r²SCAN run on O26Sn4Ti9 (space group C2/m), gap: HSE06, wavelength: 589, thickness: 500 finished: computed Kane energy E_P of the lowest direct interband transition = 0.00 eV